Simulation summary

With r2SCAN meta-GGA, we obtain for Ir2ScSi (Cmcm) a mean atomic volume of 15.3 Å³ per atom. Calculations on Ni2Y3Si2 (Pbcm) (double counting: fixed, bands: r2scan, kelvin: 600) with r²SCAN+DMFT at 600 K with a fixed double counting, paramagnetic yield an energy gap from paramagnetic DMFT of 0.0 eV, a ratio of the DMFT effective mass to the band mass of 1.06, a Sommerfeld parameter γ per f.u. in dynamical mean-field theory (DMFT) of 14.5 mJ/(mol K²), a largest PM-state long-lived site magnetic moment along one axis calculated with DMFT of 0.05 Bohr magnetons and a maximum root-mean-square z component of the instantaneous local moment in DMFT of 0.97 Bohr magnetons.